At the BEEF-vdW level, cubic perovskite SrFeO<sub>3</sub> shows a magnetic moment per formula unit of 3.52 μB.